Task: estimate the r²SCAN result for Ca3Ir [#62].
Answer: ε2 at 3 eV excluding the intraband (Drude) term 8.4 and ε2 at 5 eV excluding the intraband (Drude) term 3.3

Q: What does r²SCAN give for Ag8In2Al [#12]?
A: The ε2 at 0.5 eV excluding the intraband (Drude) term is 74, the ε2 at 0.75 eV excluding the intraband (Drude) term is 49, the ε2 at 1 eV excluding the intraband (Drude) term is 32, the ε2 at 1.25 eV excluding the intraband (Drude) term is 23, the ε2 at 1.5 eV excluding the intraband (Drude) term is 17 and the ε2 at 2 eV excluding the intraband (Drude) term is 14.

Q: What does r²SCAN give for AgZnAl [#156]?
A: The ε2 at 0.5 eV excluding the intraband (Drude) term is 126, the ε2 at 0.75 eV excluding the intraband (Drude) term is 136, the ε2 at 1 eV excluding the intraband (Drude) term is 84, the ε2 at 1.25 eV excluding the intraband (Drude) term is 57, the ε2 at 1.5 eV excluding the intraband (Drude) term is 44 and the ε2 at 2 eV excluding the intraband (Drude) term is 26.

Q: What does r²SCAN give for TaPd3Au [#12]?
A: The ε2 at 0.5 eV excluding the intraband (Drude) term is 56, the ε2 at 0.75 eV excluding the intraband (Drude) term is 44, the ε2 at 1 eV excluding the intraband (Drude) term is 32, the ε2 at 1.25 eV excluding the intraband (Drude) term is 27, the ε2 at 1.5 eV excluding the intraband (Drude) term is 30 and the ε2 at 2 eV excluding the intraband (Drude) term is 29.

Task: estimate the r²SCAN result for MnP-type PtGe [Pnma].
Answer: ε2 at 3 eV excluding the intraband (Drude) term 16 and ε2 at 5 eV excluding the intraband (Drude) term 11

Task: estimate the r2SCAN+rVV10 result for Ag2CuSnSe3S [#8].
Answer: ε2 at 3 eV excluding the intraband (Drude) term 2.5 and ε2 at 5 eV excluding the intraband (Drude) term 7.4

Task: estimate the r2SCAN+rVV10 result for RhV2S6 [C2/m].
Answer: ε2 at 0.5 eV excluding the intraband (Drude) term 19, ε2 at 0.75 eV excluding the intraband (Drude) term 8.4, ε2 at 1 eV excluding the intraband (Drude) term 11, ε2 at 1.25 eV excluding the intraband (Drude) term 14, ε2 at 1.5 eV excluding the intraband (Drude) term 14 and ε2 at 2 eV excluding the intraband (Drude) term 12

Task: estimate the r²SCAN result for La2Cu4InGa3 [#115].
Answer: ε2 at 0.5 eV excluding the intraband (Drude) term 69, ε2 at 0.75 eV excluding the intraband (Drude) term 43, ε2 at 1 eV excluding the intraband (Drude) term 28, ε2 at 1.25 eV excluding the intraband (Drude) term 22, ε2 at 1.5 eV excluding the intraband (Drude) term 18 and ε2 at 2 eV excluding the intraband (Drude) term 14

Task: estimate the r²SCAN result for Y3IrPdAl2Sn2 [#38].
Answer: ε2 at 3 eV excluding the intraband (Drude) term 13 and ε2 at 5 eV excluding the intraband (Drude) term 8.6

Task: estimate the r²SCAN result for Mg4Pd7Si6 [Im-3m].
Answer: ε2 at 0.5 eV excluding the intraband (Drude) term 36, ε2 at 0.75 eV excluding the intraband (Drude) term 32, ε2 at 1 eV excluding the intraband (Drude) term 46, ε2 at 1.25 eV excluding the intraband (Drude) term 54, ε2 at 1.5 eV excluding the intraband (Drude) term 44 and ε2 at 2 eV excluding the intraband (Drude) term 29

Q: What does r²SCAN give for Y2Pd4GaGe3 [P-4m2]?
A: The ε2 at 0.5 eV excluding the intraband (Drude) term is 72, the ε2 at 0.75 eV excluding the intraband (Drude) term is 39, the ε2 at 1 eV excluding the intraband (Drude) term is 28, the ε2 at 1.25 eV excluding the intraband (Drude) term is 20, the ε2 at 1.5 eV excluding the intraband (Drude) term is 14 and the ε2 at 2 eV excluding the intraband (Drude) term is 13.

Q: What does r²SCAN give for LaCu7Zn5 [#44]?
A: The ε2 at 0.5 eV excluding the intraband (Drude) term is 114, the ε2 at 0.75 eV excluding the intraband (Drude) term is 87, the ε2 at 1 eV excluding the intraband (Drude) term is 54, the ε2 at 1.25 eV excluding the intraband (Drude) term is 32, the ε2 at 1.5 eV excluding the intraband (Drude) term is 22 and the ε2 at 2 eV excluding the intraband (Drude) term is 13.

Q: What does r²SCAN give for Pu2C3-type Yb2C3?
A: The ε2 at 0.5 eV excluding the intraband (Drude) term is 49, the ε2 at 0.75 eV excluding the intraband (Drude) term is 38, the ε2 at 1 eV excluding the intraband (Drude) term is 26, the ε2 at 1.25 eV excluding the intraband (Drude) term is 17, the ε2 at 1.5 eV excluding the intraband (Drude) term is 14 and the ε2 at 2 eV excluding the intraband (Drude) term is 12.

Q: What does r²SCAN give for AuAsO3 [C2/m]?
A: The ε2 at 3 eV excluding the intraband (Drude) term is 0.45 and the ε2 at 5 eV excluding the intraband (Drude) term is 4.2.

Task: estimate the r²SCAN result for La5Sn3O [#193].
Answer: ε2 at 3 eV excluding the intraband (Drude) term 11 and ε2 at 5 eV excluding the intraband (Drude) term 9.0

Q: What does r²SCAN give for Mg4Pd15Sn [#123]?
A: The ε2 at 3 eV excluding the intraband (Drude) term is 10 and the ε2 at 5 eV excluding the intraband (Drude) term is 4.9.

Task: estimate the r²SCAN result for La4Zn2N [#12].
Answer: ε2 at 3 eV excluding the intraband (Drude) term 6.4 and ε2 at 5 eV excluding the intraband (Drude) term 6.3

Q: What does r²SCAN give for YbRhGe [Pnma]?
A: The ε2 at 0.5 eV excluding the intraband (Drude) term is 75, the ε2 at 0.75 eV excluding the intraband (Drude) term is 47, the ε2 at 1 eV excluding the intraband (Drude) term is 34, the ε2 at 1.25 eV excluding the intraband (Drude) term is 28, the ε2 at 1.5 eV excluding the intraband (Drude) term is 19 and the ε2 at 2 eV excluding the intraband (Drude) term is 14.

Q: What does r²SCAN give for Au2Sn [#139]?
A: The ε2 at 3 eV excluding the intraband (Drude) term is 12 and the ε2 at 5 eV excluding the intraband (Drude) term is 4.7.

Task: estimate the r²SCAN result for HfNbMo6 [#38].
Answer: ε2 at 0.5 eV excluding the intraband (Drude) term 73, ε2 at 0.75 eV excluding the intraband (Drude) term 44, ε2 at 1 eV excluding the intraband (Drude) term 41, ε2 at 1.25 eV excluding the intraband (Drude) term 39, ε2 at 1.5 eV excluding the intraband (Drude) term 32 and ε2 at 2 eV excluding the intraband (Drude) term 27

Task: estimate the r²SCAN result for Mg3Sn5 [#123].
Answer: ε2 at 0.5 eV excluding the intraband (Drude) term 140, ε2 at 0.75 eV excluding the intraband (Drude) term 76, ε2 at 1 eV excluding the intraband (Drude) term 63, ε2 at 1.25 eV excluding the intraband (Drude) term 39, ε2 at 1.5 eV excluding the intraband (Drude) term 31 and ε2 at 2 eV excluding the intraband (Drude) term 19

Q: What does r²SCAN give for Ca2CuAuP2 [P-6m2]?
A: The ε2 at 3 eV excluding the intraband (Drude) term is 17 and the ε2 at 5 eV excluding the intraband (Drude) term is 7.3.

Task: estimate the r²SCAN result for BaMg [#74].
Answer: ε2 at 3 eV excluding the intraband (Drude) term 7.0 and ε2 at 5 eV excluding the intraband (Drude) term 1.8

Q: What does r2SCAN+rVV10 give for PdSb3 [#204]?
A: The ε2 at 3 eV excluding the intraband (Drude) term is 16 and the ε2 at 5 eV excluding the intraband (Drude) term is 6.7.